* AmRu2P2 [I4/mmm]: r²SCAN theoretical density 9.93 g cm⁻³, formation energy with respect to competing phases -118 meV/atom, cohesive energy Ec 5.35 eV atom⁻¹, electronic density of states at the Fermi level N(EF) 0.46 per eV per atom
* Al2VO3(OH)3 [Pnma]: r²SCAN+U+rVV10 theoretical density 3.64 g cm⁻³, formation energy with respect to competing phases 11 meV/atom
* BiMnS2Cl [Pnma]: r²SCAN theoretical density 5.34 g cm⁻³, formation energy with respect to competing phases -19 meV/atom, cohesive energy Ec 3.49 eV atom⁻¹
* KCuThTeS2 [Cmcm]: r²SCAN theoretical density 4.91 g cm⁻³, formation energy with respect to competing phases 9 meV/atom, cohesive energy Ec 4.66 eV atom⁻¹
* PdCrCl6 [C2]: r²SCAN+U theoretical density 3.19 g cm⁻³, formation energy with respect to competing phases 15 meV/atom
* Sr2AlPaO6 [I4/m]: PBE theoretical density 6.46 g cm⁻³, formation energy with respect to competing phases 3 meV/atom, cohesive energy Ec 6.42 eV atom⁻¹
* HgTh(AsO4)2 [I-4m2]: r²SCAN+rVV10 theoretical density 7.05 g cm⁻³, formation energy with respect to competing phases -4 meV/atom, cohesive energy Ec 4.97 eV atom⁻¹
* Sr4BiBr5 [Immm]: r²SCAN+rVV10 theoretical density 4.41 g cm⁻³, formation energy with respect to competing phases 45 meV/atom, cohesive energy Ec 3.85 eV atom⁻¹
* Ba2CuO2Br2 [P21/m]: r²SCAN+rVV10 theoretical density 5.32 g cm⁻³, formation energy with respect to competing phases 55 meV/atom, cohesive energy Ec 4.61 eV atom⁻¹
* LiBiMo2O8 [I-4m2]: r²SCAN theoretical density 5.04 g cm⁻³, formation energy with respect to competing phases 58 meV/atom, cohesive energy Ec 5.13 eV atom⁻¹
* K6TlP3 [P1]: r²SCAN+rVV10 theoretical density 2.75 g cm⁻³, formation energy with respect to competing phases 57 meV/atom, cohesive energy Ec 2.21 eV atom⁻¹
* ordered Cd0.5Zn0.5S [P3m1]: PBEsol theoretical density 4.580 g cm⁻³, mean nearest-neighbor separation 2.373 Å, length of lattice vector a 3.938 Å, unit-cell edge length c 6.532 Å, mean Cd-site bond distance (CN = 4) 2.492 Å
* MnClF [Pmmn]: r²SCAN+rVV10 theoretical density 3.26 g cm⁻³, cohesive energy Ec 4.12 eV atom⁻¹
* Er2Si2O7 [C2/m]: PBE theoretical density 5.81 g cm⁻³, formation energy with respect to competing phases -19 meV/atom; vs measured: density 5.78 g/cm³ (type C (monoclinic), powder, 293 K, pycnometer)
* Sr2WO5 [C2/c], no spin: r²SCAN theoretical density 6.72 g cm⁻³, cohesive energy Ec 6.19 eV atom⁻¹
* AgNiF6 [P-1]: r²SCAN+U theoretical density 4.75 g cm⁻³, formation energy with respect to competing phases 30 meV/atom
* Mn4AuZn [P4/mmm]: r²SCAN theoretical density 8.91 g cm⁻³, cohesive energy Ec 3.19 eV atom⁻¹, electronic density of states at the Fermi level N(EF) 0.233 per eV per atom
* NiAs-type MoN, no spin: r²SCAN theoretical density 9.17 g cm⁻³, cohesive energy Ec 5.69 eV atom⁻¹, electronic density of states at the Fermi level N(EF) 0.446 per eV per atom; vs measured: MoN (hexagonal): density 9.2 g/cm³ (298 K)
* KPbBi [Imm2]: r²SCAN theoretical density 6.91 g cm⁻³, electronic density of states at the Fermi level N(EF) 0.256 per eV per atom
* KPt2P [P4/nmm]: r²SCAN theoretical density 8.36 g cm⁻³, formation energy with respect to competing phases 152 meV/atom, cohesive energy Ec 4.43 eV atom⁻¹, electronic density of states at the Fermi level N(EF) 0.26 per eV per atom
* Na4MnOF4 [R3m]: r²SCAN+U theoretical density 3.18 g cm⁻³, formation energy with respect to competing phases 26 meV/atom
* Sr3TiNb2O10 [Cmcm]: r²SCAN theoretical density 5.17 g cm⁻³, formation energy with respect to competing phases 11 meV/atom, cohesive energy Ec 6.48 eV atom⁻¹
* Zr2NbCN2 [P3m1]: PBEsol theoretical density 7.53 g cm⁻³, electronic density of states at the Fermi level N(EF) 0.31 per eV per atom
* Sr4MgRh6Sb6 [Im-3m]: r²SCAN theoretical density 7.53 g cm⁻³, formation energy with respect to competing phases 60 meV/atom, cohesive energy Ec 4.12 eV atom⁻¹, electronic density of states at the Fermi level N(EF) 0.32 per eV per atom
* LuBi2Se4Cl [C2/m]: r²SCAN+D3 theoretical density 7.13 g cm⁻³, formation energy with respect to competing phases 71 meV/atom
* LiMg2MnO4 [C2/m]: PBE theoretical density 3.93 g cm⁻³, formation energy with respect to competing phases 72 meV/atom, cohesive energy Ec 4.82 eV atom⁻¹, electronic density of states at the Fermi level N(EF) 0.07 per eV per atom
* LaNi3CuZn [P-6m2]: r²SCAN theoretical density 8.28 g cm⁻³, cohesive energy Ec 4.15 eV atom⁻¹, electronic density of states at the Fermi level N(EF) 0.48 per eV per atom
* BaMg2Sb2 [I4/mmm]: r²SCAN theoretical density 4.60 g cm⁻³, cohesive energy Ec 3.04 eV atom⁻¹; vs measured: BaMg2Sb2 (Al2CaSi2 type, P-3m1): density 4.47 g/cm³ (X-ray density)
* Li2Tl [R-3m]: r²SCAN theoretical density 5.59 g cm⁻³, formation energy with respect to competing phases 117 meV/atom, cohesive energy Ec 1.91 eV atom⁻¹, electronic density of states at the Fermi level N(EF) 0.50 per eV per atom
* Ti8In4BN3 [P-3m1]: r²SCAN+rVV10 theoretical density 6.33 g cm⁻³, formation energy with respect to competing phases 40 meV/atom, cohesive energy Ec 5.47 eV atom⁻¹, electronic density of states at the Fermi level N(EF) 0.57 per eV per atom
* UReB4 [Pbam]: r²SCAN theoretical density 12.53 g cm⁻³
* DyAlO3 [P63/mmc]: r²SCAN theoretical density 6.71 g cm⁻³, formation energy with respect to competing phases 123 meV/atom; vs measured: DyAlO3 (perovskite, Pnma): density 7.702 g/cm³ (from unit-cell volume)